With r²SCAN, we obtain for Ba2Pd3In4Sn (P-4m2, #115) a states at the Fermi level per eV per atom of its element (Ba 5d) of 0.66, a states at the Fermi level per eV per atom of its element (Pd 4d) of 0.23, a states at the Fermi level per eV per atom of its element (In 5s) of 0.060, a states at the Fermi level per eV per atom of its element (In 5p) of 0.74, a states at the Fermi level per eV per atom of its element (Sn 5s) of 0.054 and a states at the Fermi level per eV per atom of its element (Sn 5p) of 0.22.
With r²SCAN, we obtain for Hf2AuAl2 (P4/mbm, #127) a states at the Fermi level per eV per atom of its element (Hf 5d) of 0.42, a states at the Fermi level per eV per atom of its element (Au 5d) of 0.058 and a states at the Fermi level per eV per atom of its element (Al 3p) of 0.099.
With r²SCAN, we obtain for FeCoP2 (Pmc21, #26) a states at the Fermi level per eV per atom of its element (Fe 3d) of 0.25, a states at the Fermi level per eV per atom of its element (Co 3d) of 0.23 and a states at the Fermi level per eV per atom of its element (P 3p) of 0.071.
With r²SCAN, we obtain for Sr3Mg2Ag4 (C2/m) a states at the Fermi level per eV per atom of its element (Sr 4d) of 0.66 and a states at the Fermi level per eV per atom of its element (Ag 4d) of 0.027.
With r²SCAN, we obtain for SrAg10In2 (Fmmm, #69) a states at the Fermi level per eV per atom of its element (Sr 4d) of 0.41, a states at the Fermi level per eV per atom of its element (Ag 4d) of 0.038, a states at the Fermi level per eV per atom of its element (In 5s) of 0.093 and a states at the Fermi level per eV per atom of its element (In 5p) of 0.43.
With r²SCAN, we obtain for La3PtIn (C2/m) a states at the Fermi level per eV per atom of its element (La 5d) of 0.89, a states at the Fermi level per eV per atom of its element (La 4f) of 0.10, a states at the Fermi level per eV per atom of its element (Pt 5d) of 0.10, a states at the Fermi level per eV per atom of its element (In 5s) of 0.051 and a states at the Fermi level per eV per atom of its element (In 5p) of 0.45.
Calculations on Ag3CrO6 (Cmc21, #36) with r²SCAN yield a states at the Fermi level per eV per atom of its element (Ag 4d) of 0.33, a states at the Fermi level per eV per atom of its element (Cr 3d) of 0.15 and a states at the Fermi level per eV per atom of its element (O 2p) of 0.18.
With r²SCAN, we obtain for Y2PdGe3 (P6/mmm) a states at the Fermi level per eV per atom of its element (Y 4d) of 0.59, a states at the Fermi level per eV per atom of its element (Pd 4d) of 0.16, a states at the Fermi level per eV per atom of its element (Ge 4s) of 0.015 and a states at the Fermi level per eV per atom of its element (Ge 4p) of 0.13.
Calculations on Rb3CaAs2O6 (P-3m1, #164) with r²SCAN yield a states at the Fermi level per eV per atom of its element (Ca 3d) of 0.18, a states at the Fermi level per eV per atom of its element (As 4s) of 0.30, a states at the Fermi level per eV per atom of its element (As 4p) of 0.45 and a states at the Fermi level per eV per atom of its element (O 2p) of 0.42.
With r²SCAN, we obtain for CaLaAgSn (F-43m) a states at the Fermi level per eV per atom of its element (Ca 3d) of 0.22, a states at the Fermi level per eV per atom of its element (La 5d) of 0.61, a states at the Fermi level per eV per atom of its element (La 4f) of 0.10, a states at the Fermi level per eV per atom of its element (Ag 4d) of 0.017, a states at the Fermi level per eV per atom of its element (Sn 5s) of 0.021 and a states at the Fermi level per eV per atom of its element (Sn 5p) of 0.13.
Calculations on MgPd2Zn3 (C2/m) with r²SCAN yield a states at the Fermi level per eV per atom of its element (Pd 4d) of 0.13 and a states at the Fermi level per eV per atom of its element (Zn 3d) of 0.006.
With r²SCAN, we obtain for La6NiIn2 (P-62m) a states at the Fermi level per eV per atom of its element (La 5d) of 0.80, a states at the Fermi level per eV per atom of its element (La 4f) of 0.088, a states at the Fermi level per eV per atom of its element (Ni 3d) of 0.14, a states at the Fermi level per eV per atom of its element (In 5s) of 0.037 and a states at the Fermi level per eV per atom of its element (In 5p) of 0.45.
With r²SCAN, we obtain for Ta2V4Co3C3 (C2/c) a states at the Fermi level per eV per atom of its element (Ta 5d) of 0.60, a states at the Fermi level per eV per atom of its element (V 3d) of 0.72, a states at the Fermi level per eV per atom of its element (Co 3d) of 0.53 and a states at the Fermi level per eV per atom of its element (C 2p) of 0.071.
With r²SCAN, we obtain for MgAg6Zn8 (R-3, #148) a states at the Fermi level per eV per atom of its element (Ag 4d) of 0.036 and a states at the Fermi level per eV per atom of its element (Zn 3d) of 0.005.
Calculations on Sc2InO (Cmcm, #63) with r²SCAN yield a states at the Fermi level per eV per atom of its element (Sc 3d) of 0.60, a states at the Fermi level per eV per atom of its element (In 5s) of 0.021, a states at the Fermi level per eV per atom of its element (In 5p) of 0.34 and a states at the Fermi level per eV per atom of its element (O 2p) of 0.025.
With r²SCAN, we obtain for La3AuGa2 (P4/mmm, #123) a states at the Fermi level per eV per atom of its element (La 5d) of 1.15, a states at the Fermi level per eV per atom of its element (La 4f) of 0.12, a states at the Fermi level per eV per atom of its element (Au 5d) of 0.20, a states at the Fermi level per eV per atom of its element (Ga 4s) of 0.043 and a states at the Fermi level per eV per atom of its element (Ga 4p) of 0.63.
Calculations on Ca6RhBi2 (P-62m) with r2SCAN+rVV10 yield a states at the Fermi level per eV per atom of its element (Ca 3d) of 0.19, a states at the Fermi level per eV per atom of its element (Rh 4d) of 0.056, a states at the Fermi level per eV per atom of its element (Bi 6s) of 0.014 and a states at the Fermi level per eV per atom of its element (Bi 6p) of 0.11.
Calculations on ScPdPtIn (F-43m) with r²SCAN yield a states at the Fermi level per eV per atom of its element (Sc 3d) of 0.56, a states at the Fermi level per eV per atom of its element (Pd 4d) of 0.24, a states at the Fermi level per eV per atom of its element (Pt 5d) of 0.26, a states at the Fermi level per eV per atom of its element (In 5s) of 0.061 and a states at the Fermi level per eV per atom of its element (In 5p) of 0.46.
With r²SCAN, we obtain for La4ZnIn3 (P4/mmm, #123) a states at the Fermi level per eV per atom of its element (La 5d) of 0.85, a states at the Fermi level per eV per atom of its element (La 4f) of 0.076, a states at the Fermi level per eV per atom of its element (Zn 3d) of 0.013, a states at the Fermi level per eV per atom of its element (In 5s) of 0.033 and a states at the Fermi level per eV per atom of its element (In 5p) of 0.35.
Calculations on Hf4IrCu3 (Pmmm, #47) with r²SCAN yield a states at the Fermi level per eV per atom of its element (Hf 5d) of 1.22, a states at the Fermi level per eV per atom of its element (Ir 5d) of 0.33 and a states at the Fermi level per eV per atom of its element (Cu 3d) of 0.23.
Calculations on Ni3PtSi4 (Pm, #6) with r²SCAN yield a states at the Fermi level per eV per atom of its element (Ni 3d) of 0.29, a states at the Fermi level per eV per atom of its element (Pt 5d) of 0.15 and a states at the Fermi level per eV per atom of its element (Si 3p) of 0.19.
With r²SCAN, we obtain for Ta4Nb2C3P3 (C2/c, #15) a states at the Fermi level per eV per atom of its element (Ta 5d) of 0.43, a states at the Fermi level per eV per atom of its element (Nb 4d) of 0.56, a states at the Fermi level per eV per atom of its element (C 2p) of 0.083 and a states at the Fermi level per eV per atom of its element (P 3p) of 0.13.
Calculations on Ti3IrSe6 (R-3, #148) with r²SCAN yield a states at the Fermi level per eV per atom of its element (Ti 3d) of 1.21, a states at the Fermi level per eV per atom of its element (Ir 5d) of 0.80 and a states at the Fermi level per eV per atom of its element (Se 4p) of 0.15.
With r²SCAN, we obtain for La2Cu4AgSn3 (P-4m2, #115) a states at the Fermi level per eV per atom of its element (La 5d) of 0.68, a states at the Fermi level per eV per atom of its element (La 4f) of 0.091, a states at the Fermi level per eV per atom of its element (Cu 3d) of 0.093, a states at the Fermi level per eV per atom of its element (Ag 4d) of 0.042, a states at the Fermi level per eV per atom of its element (Sn 5s) of 0.023 and a states at the Fermi level per eV per atom of its element (Sn 5p) of 0.36.
With r²SCAN, we obtain for WGa4 (Im-3m, #229) a states at the Fermi level per eV per atom of its element (W 5d) of 0.10, a states at the Fermi level per eV per atom of its element (Ga 4s) of 0.001 and a states at the Fermi level per eV per atom of its element (Ga 4p) of 0.027.
With r2SCAN+rVV10, we obtain for CrVSe4 (P2/m, #10) a states at the Fermi level per eV per atom of its element (Cr 3d) of 0.48, a states at the Fermi level per eV per atom of its element (V 3d) of 0.99 and a states at the Fermi level per eV per atom of its element (Se 4p) of 0.35.
Calculations on YSc2ZrSb2 (I4mm, #107) with r²SCAN yield a states at the Fermi level per eV per atom of its element (Y 4d) of 0.62, a states at the Fermi level per eV per atom of its element (Sc 3d) of 1.24, a states at the Fermi level per eV per atom of its element (Zr 4d) of 1.16, a states at the Fermi level per eV per atom of its element (Sb 5s) of 0.006 and a states at the Fermi level per eV per atom of its element (Sb 5p) of 0.062.
Calculations on Ce3YN4 (Cmmm, #65) with r²SCAN yield a states at the Fermi level per eV per atom of its element (Ce 5d) of 0.30, a states at the Fermi level per eV per atom of its element (Ce 4f) of 1.84, a states at the Fermi level per eV per atom of its element (Y 4d) of 0.25 and a states at the Fermi level per eV per atom of its element (N 2p) of 0.034.
Calculations on CaLa3Ir8 (R3m) with r²SCAN yield a states at the Fermi level per eV per atom of its element (Ca 3d) of 0.16, a states at the Fermi level per eV per atom of its element (La 5d) of 0.32, a states at the Fermi level per eV per atom of its element (La 4f) of 0.050 and a states at the Fermi level per eV per atom of its element (Ir 5d) of 1.01.
Calculations on Mg2FeNi5B2 (P4/mbm, #127) with r²SCAN yield a states at the Fermi level per eV per atom of its element (Fe 3d) of 0.57, a states at the Fermi level per eV per atom of its element (Ni 3d) of 0.55 and a states at the Fermi level per eV per atom of its element (B 2p) of 0.26.
Calculations on Hf3Zr6N (Cmc21, #36) with r²SCAN yield a states at the Fermi level per eV per atom of its element (Hf 5d) of 0.60, a states at the Fermi level per eV per atom of its element (Zr 4d) of 0.67 and a states at the Fermi level per eV per atom of its element (N 2p) of 0.045.
Calculations on La5Si2Sb2 (Cmce, #64) with r2SCAN+rVV10 yield a states at the Fermi level per eV per atom of its element (La 5d) of 0.96, a states at the Fermi level per eV per atom of its element (La 4f) of 0.072, a states at the Fermi level per eV per atom of its element (Si 3p) of 0.15, a states at the Fermi level per eV per atom of its element (Sb 5s) of 0.010 and a states at the Fermi level per eV per atom of its element (Sb 5p) of 0.097.